{"formula": "CeBe4N4", "sg": "I4/m", "xc": "PBE", "cell volume V [Å³]": 154.4, "number of atoms in the cell": 18}
{"formula": "orthorhombic Ti9Ru15Ge8", "sg": "Amm2", "xc": "r2SCAN", "volume of the conventional unit cell (Z = 2) [Å³]": 888.3}
{"formula": "tetragonal RbCaCl3", "sg": "P4/mbm", "xc": "r2SCAN", "volume of the unit cell [Å³]": 302.0, "number of formula units Z": 2}
{"formula": "chalcocyanite (CuSO4)", "xc": "r2SCAN+U", "cell volume V [Å³]": 271.7, "number of atoms in the cell": 24, "volume per atom [Å³]": 11.32}
{"formula": "BaFeH8", "sg": "P4/nmm", "xc": "r2SCAN", "cell volume [Å³]": 184.8, "number of atoms in the cell": 20, "volume per atom [Å³]": 9.240}
{"formula": "Na2GeOsO6", "sg": "P21/c", "xc": "r2SCAN", "conventional cell volume [Å³]": 205.0, "number of formula units Z": 2, "volume per atom [Å³]": 10.25}
{"formula": "tetragonal Cu15Ga", "sg": "P4/mmm", "xc": "r2SCAN", "unit cell volume (Z = 1) [Å³]": 185.9}
{"formula": "orthorhombic GaBPSb", "sg": "I212121", "xc": "PBEsol", "cell volume V [Å³]": 298.2, "number of formula units Z": 4}